When CuAl (P4/mmm, No. 123) is calculated with PET-OMat-S (machine-learned potential), the unit cell volume is 82.87 Å³, the number of atoms in the cell is 6 and the volume per atom is 13.81 Å³.
When GaInZn (P4/nmm, No. 129) is calculated with r2SCAN+D3(BJ)-ATM, the unit cell volume is 115.9 Å³ and the number of atoms in the cell is 6.
When Sr₂Ag₂PBi (P3m1, No. 156) is calculated with OFR2, the unit cell volume (Z = 1) is 156.8 Å³ and the volume per atom is 26.13 Å³.
We ran GGA-PBEsol on ZnSr₂Ba (P4/mmm, No. 123) and found that its unit cell volume (4 atoms) is 162.8 Å³.
When BiFeSbF₈ (Cm, No. 8) is calculated with PET-OMat-S (machine-learned potential), the unit cell volume is 337.4 Å³ and the number of formula units Z is 2.
When AlIr₂HfSr (I4̄m2, No. 119) is calculated with GGA-PBEsol, the unit cell volume is 203.5 Å³ and the number of atoms in the cell is 10.
When CuAu5Si (P4/mmm) is calculated with r²SCAN, the unit cell volume (Z = 1) is 118.2 Å³.
We ran r²SCAN on Bi12HfO20 (R3) and found that its unit cell volume (hexagonal axes, Z = 3) is 1731 Å³.
We ran LDA on CsBH₄ (F4̄3m, No. 216) and found that its unit cell volume is 355.2 Å³ and its number of atoms in the cell is 24.
When SnHfPb₂O₆ (I4mm, No. 107) is calculated with SevenNet-0 (machine-learned potential), the unit cell volume (Z = 2) is 286.5 Å³.
When YbBe2Si2 (I4/mmm) is calculated with r²SCAN, the unit cell volume (10 atoms) is 143.6 Å³ and the volume per atom is 14.36 Å³.
We ran rVV10 on SbSBr (C2/m) and found that its unit cell volume is 333.4 Å³ and its number of formula units Z is 4.
We ran r²SCAN on Ni₈OSe₁₅ (P1, No. 1) and found that its unit cell volume (Z = 1) is 436.1 Å³ and its volume per atom is 18.17 Å³.
When Cd₃Zn₃S₄Se₂ (P1, No. 1) is calculated with HSE, the unit cell volume is 284.4 Å³ and the number of formula units Z is 1.
When Ga₃Zn₃V (R3̄m, No. 166) is calculated with LDA, the unit cell volume (hexagonal axes, 21 atoms) is 312.1 Å³.
When Sc₇ZrSi (Fmm2, No. 42) is calculated with GGA-PBEsol, the unit cell volume is 777.1 Å³, the number of atoms in the cell is 36 and the volume per atom is 21.59 Å³.
When BeK₂SiS₄ (C2, No. 5) is calculated with r²SCAN, the unit cell volume (16 atoms) is 390.7 Å³.
We ran PET-OMAD-S (machine-learned potential) on Ge₃Si₃N₈ (P3, No. 143) and found that its unit cell volume is 320.4 Å³, its number of formula units Z is 2 and its volume per atom is 11.44 Å³.
When C22H20N6NiS4 (P-1) is calculated with r2SCAN+rVV10, the unit cell volume is 593.1 Å³ and the number of formula units Z is 1.
We ran PBEsol+U on ordered Cd₀.₅Zn₀.₅Te (R3m, No. 160) and found that its unit cell volume (hexagonal axes, 12 atoms) is 372.6 Å³.
We ran r2SCAN+rVV10 on ZrPa₂Na₂Se₆ (C2/m, No. 12) and found that its unit cell volume is 582.1 Å³ and its number of atoms in the cell is 22.
We ran r²SCAN on SnAgLi₂ (F4̄3m, No. 216) and found that its unit cell volume (16 atoms) is 280.2 Å³ and its volume per atom is 17.51 Å³.
We ran HSE06+D3(BJ) on TlHgF₆ (P1̄, No. 2) and found that its unit cell volume (8 atoms) is 128.1 Å³ and its volume per atom is 16.02 Å³.
We ran r²SCAN on In₂ZnNb₃ (P4/mmm, No. 123) and found that its unit cell volume is 109.1 Å³, its number of atoms in the cell is 6 and its volume per atom is 18.18 Å³.